DFT results

monoclinic Ge2Si3 (Cm); GFN1-xTB (tight binding); cell volume 457.0 Å³; number of atoms in the cell 20
trigonal Nb5MoC3N3 (P3m1); r²SCAN; cell volume 132.1 Å³; number of formula units Z 1
orthorhombic ZrAuZn2 (Cmcm); r²SCAN; unit cell volume (Z = 4) 270.7 Å³
B20 NiSi (P213); SevenNet-0 (machine-learned potential); volume of the unit cell (8 atoms) 91.85 Å³; volume per atom 11.48 Å³